Computed values

compound  space group  case  experimental value  method  remark  result
Al4Cu2Co  C2/m  -  -  DFT (r2SCAN)  -  unit-cell parameter a 8.333 angstrom; b lattice parameter 2.779 angstrom; c 8.001 angstrom; ρ 5.277 g/cm^3; ⟨dNN⟩ 2.526 angstrom; ∠(a, c) of the conventional cell 93.09 °
Pd3MnY2Si4  P-4m2  -  -  DFT (r2SCAN)  -  calculated band-gap energy 0.0 eV
C7H7CoNO6  C2/c  -  -  r²SCAN+rVV10  -  cv at 298 K 0.937 J g⁻¹ K⁻¹
DyPtAs  P63/mmc  -  -  DFT (r2SCAN)  -  plasma frequency ωp 2.99 eV; Fermi-surface rms average of vF 5.57 ×10⁵ m/s; ρλ 32.5 ×10⁻¹⁶ Ω m²; ħω_p,min 2.68 eV; largest principal plasma frequency 3.52 eV; ρλ along the most favorable axis 20.7 ×10⁻¹⁶ Ω m²
Bi3O4Cl  P2/c  -  -  r²SCAN+rVV10  -  bulk modulus B 42 GPa
MgAg2SiTe4  I-42m  -  -  r²SCAN+rVV10 and r²SCAN  -  k²_max (thickness-shear mode) 0.8 %; maximum effective transverse piezoelectric coefficient e31,f 0.15 C/m2; maximum energy harvesting figure of merit 0.2 GPa
ordered Mg0.2Hg0.8S0.6Se0.4  R3m  -  -  hybrid DFT (HSE06)  doubtful: the gap is so narrow that the bands may be inverted  me* 0.05 m_0
InNb2C MAX phase  -  -  density = 8.3 g/cm³ (theoretical density from lattice parameters)  r²SCAN+rVV10  -  ρ 8.28 g/cm^3; crystal binding energy relative to isolated atoms 6.52 eV per atom; total density of states (TDOS) at EF 0.422 per eV per atom
ScYSe3  C2/m  interstitial H atom, at the chemical potential limit most favorable to the defect  -  r²SCAN+rVV10 with HSE06 band edges  -  E_form (EF at midgap) 1.23 eV
Sn2AuCu4Ag  Amm2  Zn atom occupying an Ag lattice site, 1 in every 4 substituted  -  hybrid DFT (HSE06)  doubtful: it includes the strain energy of another functional's geometry  ΔE_sub -0.1 eV
Mn8Ti3Zr  P3m1  double counting: fixed, bands: pbesol, kelvin: 600  -  PBEsol+DMFT at 600 K with a fixed double counting, paramagnetic  -  charge gap of the paramagnetic DMFT solution 0.0 eV; mass enhancement m*/m from DFT+DMFT 2.27; DMFT Sommerfeld coefficient Cel/T per formula unit 118.4 mJ/(mol K²); largest long-lived local moment of the paramagnet along a single axis from dynamical mean-field theory 1.46 μB; largest single-axis instantaneous local moment from dynamical mean-field theory 2.54 μB
Rb4DyHo3Se8  R-3m  -  -  r²SCAN+rVV10 shifted to the HSE06 gap  -  zero-frequency electronic refractive index 2.27; electronic contribution to the dielectric constant 5.16; refractive index at a wavelength of 589 nm 2.41; static electronic birefringence 0.104; refractive-index anisotropy at 589 nm 0.144; direct absorption onset at α = 1 μm⁻¹ 3.49 eV
Al2GeO4F2  Pnma  -  -  DFT (r2SCAN)  -  wavenumber of the highest-lying longitudinal polar phonon 916 cm⁻¹
Zn4Au3Ag  R-3m  -  -  DFT (r2SCAN)  -  silver 4d occupation number per atom 9.9; occupied Ag 4d band centre relative to EF -5.39 eV; gold 5d occupation number per atom 9.8; occupied Au 5d band centre relative to EF -5.18 eV; zinc 3d occupation number per atom 10; occupied Zn 3d band centre relative to EF -7.93 eV
CaPd3In2  P63/mmc  -  -  DFT (r2SCAN)  -  plasma frequency ωp 5.58 eV; Fermi-surface rms average of vF 7.85 ×10⁵ m/s; ρλ 13.1 ×10⁻¹⁶ Ω m²; ħω_p,min 4.61 eV; largest principal plasma frequency 6.00 eV; ρλ along the most favorable axis 10.9 ×10⁻¹⁶ Ω m²
Zn2InSbO6  R3  electrons  -  r²SCAN + spin-orbit coupling  -  maximum power factor divided by relaxation time at 300 K 2.0 ×10¹⁰ W/(m K² s); maximum power factor divided by relaxation time at 600 K 5.4 ×10¹⁰ W/(m K² s); maximum power factor divided by relaxation time at 900 K 9.8 ×10¹⁰ W/(m K² s)